Within r2SCAN meta-GGA, a V_O^{×} center in benitoite-type BaZrSi3O9 (Wyckoff 6k, frac. coords. 0.42 0.28 0.25, μ_O at the O-rich limit) is found to have an unrelaxed E_form of 6.58 eV and a variation of the total magnetic moment of 0.0 μ_B.
MgMnBr6 [P312] was studied in DFT (PBEsol), where its magnetization M equals 0.38 Bohr magnetons per atom.
A 2D form of Hf2NbTe2 [I4/mmm] (3 ML) was studied in r²SCAN+D3(BJ) (remark: doubtful), where its cleavage energy Ecl equals 0.59 J m⁻².
Within PET-OMat-S (machine-learned potential), MgCdSSe [P3m1] is found to have a minimum optical phonon frequency ω_min at the Γ point (imaginary modes negative) of 59.40 cm^-1, an average lattice thermal conductivity at 300 K of 8.470 W m⁻¹ K⁻¹, an in-plane (⊥ c) lattice thermal conductivity at 300 K of 9.270 W m⁻¹ K⁻¹, a phonon thermal conductivity along the c-axis at 300 K of 6.869 W m⁻¹ K⁻¹ and a mean phonon thermal conductivity κph at 300 K, excluding phonon-isotope scattering of 8.745 W m⁻¹ K⁻¹.
Sc6MgIn [P4/mmm] was studied in r2SCAN meta-GGA, where its unscreened Drude plasma frequency ħω_p equals 2.67 eV, its lowest unscreened intraband plasma energy over electric-field directions equals 2.36 eV, its energy of the lowest-lying plasmon equals 12.63 eV, its Q_LSP (−ε′/ε″) at 633 nm equals 0.43, its percentage of solar radiation absorbed by an opaque slab equals 43 % and its visible light transmittance of a 10 nm film equals 42 %.
Within r2SCAN meta-GGA, Ag7Ga [Fmmm] is found to have an E_f of 0.00 eV per atom.
Within SevenNet-0 (machine-learned potential), In2Ga2PSb3 [P3m1] (-0.8% (0001) biaxial strain) is found to have an E(ε) − E(0) of 0.708 meV/atom and a mean in-plane stress σ∥ (positive = tensile) of -0.470 GPa.
Within r²SCAN+U, the (100) surface of VB2O4 [C2/c] (ending in B over O, from the bulk band edges) is found to have a valence band maximum below the vacuum level of 4.74 eV.
Within r2SCAN meta-GGA, BaAu4 [C2/m] is found to have an unscreened Drude plasma frequency ħω_p of 4.08 eV, a lowest unscreened intraband plasma energy over electric-field directions of 2.98 eV, a Q_LSP (−ε′/ε″) at 633 nm of 0.05, a percentage of solar radiation absorbed by an opaque slab of 44 %, a visible light transmittance of a 10 nm film of 32 % and a width of the hyperbolic region of 0.00 eV.
Ag3UCl2F6 [C2/m] was studied in r²SCAN+U shifted to the HSE06 gap, where its refractive index (589 nm, 34° from c) equals 1.70, its refractive index at 589 nm for light polarized along b equals 1.80 and its n(589 nm) at 37° from the a axis equals 1.81.
CaZn [Cmcm] was studied in r2SCAN meta-GGA, where its product of resistivity and electron mean free path along the least favourable axis equals 20.0 ×10⁻¹⁶ Ω m².
Ca2ZnGa3 [Cm] was studied in r2SCAN meta-GGA, where its average vacancy-set energy equals 1.28 eV.
Li5Ir6Al [Immm] (in the Mg5Ir6Al lattice) was studied in vdW-DF-cx, where its near-Fermi-level density of states (DOS, window half-width ≈ 0.4 eV) equals 1.025 states/eV per atom.
Within r2SCAN meta-GGA, Ag3Sb [Pmmn] is found to have a silver phonon band centre of 79 cm^-1 and an antimony phonon band centre of 93 cm^-1.
Zr2Ag2Al [Cmmm] was studied in r2SCAN meta-GGA, where its E_f equals -0.18 eV per atom.
Within r2SCAN meta-GGA, SrCaY2S4 [P2/m] is found to have a principal EFG component Vzz at the Sr site of -1.17 ×10²¹ V/m², a quadrupole asymmetry parameter for strontium of 0.67, a Sr quadrupolar coupling constant CQ (absolute value) of 8.60 MHz, a highest Sr NQR frequency of 1.38 MHz, a principal EFG component Vzz at the Ca site of -0.42 ×10²¹ V/m² and a quadrupole asymmetry parameter for calcium of 0.52.